Simulation summary

When Fm-3m ZrN(100) on Fm-3m PtSn2(111) is calculated with r2SCAN+rVV10, the work of separation is 1.33 J m-2, the closest atomic contact across the interface is 3.00 angstrom and the contact potential across the interface is -2.12 eV.
When Tl₂CaPbBr₆ in P2₁/c is calculated with r2SCAN+rVV10, the energy above the convex hull is 26 meV per atom, the cohesive energy is 3.27 eV atom⁻¹, the mass per unit volume is 5.62 g/cm³ and the heat of formation with spin-orbit effects included is -1.318 eV atom⁻¹.
We ran r²SCAN on amorphous Ta40Zr40Ge20 oxide (remark: a learned potential made the glass) and found that its DC dielectric constant is 16.8.
When Ba₂ZnGe₂OS₆ in P4̄2₁m is calculated with r²SCAN, the Ge 4p orbital occupancy per atom is 1.6, the Ge 4p-band center vs. VBM (occupied states) is -4.65 eV, the O 2p orbital occupancy per atom is 5.0, the O 2p-band center vs. VBM (occupied states) is -3.56 eV, the S 3p orbital occupancy per atom is 4.9 and the S 3p-band center vs. VBM (occupied states) is -1.46 eV.
We ran r²SCAN on Sc₃Al in Immm and found that its D(EF) is 0.85 per eV per atom.
We ran r2SCAN+U on CaCu₂O₃ in Cmmm and found that its avg. Bader charge (Ca) is 1.59 e, its avg. Bader charge (Cu) is 1.08 e and its avg. Bader charge (O) is -1.25 e.
When PbVO₃Cl in Pnma is calculated with r2SCAN+rVV10, the Vzz(Pb) is -4.96 ×10²¹ V/m², the ηQ(Pb) is 0.25, the Vzz(V) is 2.23 ×10²¹ V/m², the ηQ(V) is 0.26, the abs(CQ) for V is 2.80 MHz and the highest nuclear quadrupole resonance frequency of vanadium is 0.597 MHz.
When Cs2K2Mg4SbAs3 in I4mm is calculated with PET-MAD-S 1.6 (machine-learned potential), the formation energy per atom is -0.80 eV atom⁻¹.
When Y3Mg2Pd3In in Amm2 is calculated with r²SCAN, the wavelength of the reflectance dip is 400 nm and the reflectance at the local minimum of the reflection spectrum is 40 %.
We ran r2SCAN+rVV10 on Tl₂CuGeBr₅ in Cmc2₁ and found that its Tl 6s orbital occupancy per atom is 1.9, its Tl 6s-band center vs. VBM (occupied states) is -4.80 eV, its Tl 6p orbital occupancy per atom is 0.9, its Cu 3d orbital occupancy per atom is 9.9, its Cu 3d-band center vs. VBM (occupied states) is -0.81 eV and its Ge 4s orbital occupancy per atom is 2.0.
We ran r²SCAN on Pd₁₄InSb in P4/mmm and found that its bulk modulus K is 174 GPa.
When tetragonal NbRu(111)/orthorhombic BaCu₂S₂(100) is calculated with r2SCAN+rVV10 (remark: this method failed a lab check: work of separation), the work of separation is 3.41 J m-2.
We ran PBEsol with spin–orbit coupling on D023 hafnium trialuminide and found that its TCR at 300 K is 0.39 % per K, its electrical resistivity at 77 K is 1.3 uOhm cm, its lowest 8 nm nanowire resistivity among the three axes at 300 K is 28 uOhm cm, its current-weighted MFP at 300 K is 16 nm, its Drude lifetime τD at T = 300 K is 20 fs and its electronic thermal conductivity from the Wiedemann–Franz law at 300 K is 62 W m-1 K-1.
When CaScNi2Ga in Imm2 is calculated with r²SCAN, the partial DOS of Ca 3d states at EF per eV and Ca atom is 0.35, the partial DOS of Sc 3d states at EF per eV and Sc atom is 0.84, the partial DOS of Ni 3d states at EF per eV and Ni atom is 0.58, the partial DOS of Ga 4s states at EF per eV and Ga atom is 0.028 and the partial DOS of Ga 4p states at EF per eV and Ga atom is 0.93.
When valence-band holes in Ba₂YCu₅S₆ in C2/m is calculated with HSE06 with spin–orbit coupling, the peak τ-scaled power factor σS²/τ at 300 K is 5.9 ×10¹⁰ W/(m K² s), the peak τ-scaled power factor σS²/τ at 600 K is 17 ×10¹⁰ W/(m K² s) and the peak τ-scaled power factor σS²/τ at 900 K is 27 ×10¹⁰ W/(m K² s).
When Sr₄SbCl₅ in Immm (in the Ba₄SbCl₅ lattice) is calculated with r²SCAN (remark: without LO-TO splitting), the maximum zone-center phonon frequency (no LO-TO splitting) is 162 1/cm.
When K₂In₂As₂O in C2/m is calculated with PBEsol, the average volume per atom is 25.4 A^3/atom.
When LuBiO₃ in R3̄ is calculated with HSE06, the calculated energy band gap is 3.70 eV.
When CsPOS2 in Immm is calculated with r2SCAN+rVV10, the minimum phosphorus–oxygen bond distance d_min is 1.67 angstrom, the minimum phosphorus–sulfur bond distance d_min is 1.95 angstrom and the minimum cesium–sulfur bond distance d_min is 3.64 angstrom.
When YRuGa4 in Pmma is calculated with r²SCAN, the worst-axis ρ0λ is 25.9 ×10⁻¹⁶ Ω m².
When Ag₂HgF₈ in P4/mcc is calculated with HSE06, the calculated direct band gap is 3.00 eV, the calculated electronic band gap Eg with SOC included is 2.84 eV and the calculated direct band gap with SOC is 2.84 eV.
When RbK3Br4 in Cmmm is calculated with r2SCAN+rVV10, the electron band mass is 0.39 m0.
When BaPt₂GaSi in P4/nmm is calculated with r²SCAN, the average volume per atom is 20.3 A^3/atom.
We ran r²SCAN on zinc selenite in Pnma and found that its 1D u_rms(Zn) at 0 K is 0.046 angstrom, its 1D u_rms(Se) at 0 K is 0.036 angstrom and its 1D u_rms(O) at 0 K is 0.057 angstrom.